First-principles data

compound & symmetry & system & measured & functional & remark & result \\
\hline
ZnV₃O₁₃P₃ & P2₁/m, no. 11 & - & - & r2SCAN+U & - & average atomic basin volume of zinc from Bader analysis 10.7 Å³; average atomic basin volume of vanadium from Bader analysis 8.5 Å³; average atomic basin volume of phosphorus from Bader analysis 2.8 Å³; average atomic basin volume of oxygen from Bader analysis 14.5 Å³ \\
SnRu₂Mg & Fm3̄m, no. 225 & - & - & r2SCAN & - & single-crystal elastic constant C11 257 GPa; single-crystal elastic constant C12 133 GPa; single-crystal elastic constant C44 113 GPa \\
Ta₂Bi₄O₁₁ & P1̄, no. 2 & V(O), 2i position, fractional coordinates 0.48, 0.45, 0.69 & - & r2SCAN with HSE06 band edges & further charges may be stable & ZPL energy for hole capture by the 0 charge state 2.64 eV; structural relaxation energy after a defect of charge 0 captures a hole 0.75 eV; average phonon energy ⟨ħω⟩ for hole trapping at a defect of charge 0 36 meV; lower limit on the Huang–Rhys factor for hole capture by a center of charge 0 20.9; crossing-point barrier for nonradiative multiphonon hole capture by the center in charge state 0 1.19 eV; vertical emission energy for radiative hole capture by the 0 state 1.89 eV \\
orthorhombic ScGe(010) contact to trigonal CaO₂H₂(0001) & - & - & - & r2SCAN+rVV10 with HSE06 band edges & this method failed a lab check: a barrier's change between two metals on one substrate & ΦBn 0.549 eV; ΦBp 5.59 eV \\
tetragonal tin monoxide & - & under +2.4% shear between [001] and [110] & unstrained SnO (P4/nmm): band gap = 0.7 eV & LDA & doubtful: the gap is so narrow that the bands may be crossed or inverted & calculated bandgap 0.1 eV \\
film of cubic CaTe(100) on rhombohedral TlErS₂(0001) & - & - & - & r2SCAN+rVV10 & - & W_sep 0.19 J m-2; shortest distance across the interface 3.45 angstrom; interfacial dipole shift 0.00 eV \\
CuTaO3 & R-3c & - & - & HSE06 & - & lowest zone-center optical phonon frequency (negative if imaginary) 48.28 cm^-1 \\
Sn₃AsP₂ & I4/mmm, no. 139 & - & - & r2SCAN & - & Sn 5s orbital occupancy per atom 1.5; EF-referenced center of mass of the occupied Sn 5s partial DOS -6.90 eV; Sn 5p orbital occupancy per atom 2.1; As 4s orbital occupancy per atom 1.6; EF-referenced center of mass of the occupied As 4s partial DOS -10.99 eV; As 4p orbital occupancy per atom 3.6 \\
PtZn₂O₄ & Imma, no. 74 & - & - & r2SCAN & - & electron effective mass mn* (density of states) 0.47 m_0; effective density of states in the conduction band at 300 K 8e+18 cm^-3; splitting between the lowest and second-lowest conduction bands 0.99 eV; hole effective mass 1.6 m_0; valence band DOS mass 1.9 m_0; Nv at 300 K 6.5e+19 cm^-3 \\
YScGa2O6 & P-3 & - & - & DD-RSH-CAM & - & calculated direct band gap 5.883 eV \\
PtLaSbO₆ & P312, no. 149 & - & - & r2SCAN & - & effective mass of conduction electrons within the a–b plane 2.6 m_0; c-axis electron effective mass 8.3 m_0 \\
KTbS2 & R-3m & at 300 K & - & r2SCAN+rVV10 & - & phonon thermal conductivity (κph) 5.1 W/(m·K); κ_lat without phonon-isotope scattering 5.2 W/(m·K); lattice thermal conductivity including grain-boundary scattering (100 nm grains) 3.6 W/(m·K); phonon thermal diffusivity Dph 3.4 mm²/s; constant-volume heat capacity 1.51 MJ/(m³ K); heat-capacity-weighted anharmonic linewidth-to-frequency ratio in percent 1.4 \\
ZnTe(110) covered by Mg & - & - & - & r2SCAN & - & γ_int -0.41 J m-2 \\
EuRu2Ge2 & I4/mmm & - & - & r2SCAN & - & product of resistivity and electron mean free path along the least favourable axis 20.1 ×10⁻¹⁶ Ω m²; charge-current spin polarization Pj -6 % \\
Ba2TbO3Cl & P4/nmm & - & - & r2SCAN & - & hole effective mass in the ab plane 1.0 m_0 \\
ZnHf₂C & R3̄m, no. 166 & - & - & r2SCAN & - & Hf–C nearest-neighbor distance 2.27 angstrom; Hf–Zn nearest-neighbor distance 2.90 angstrom \\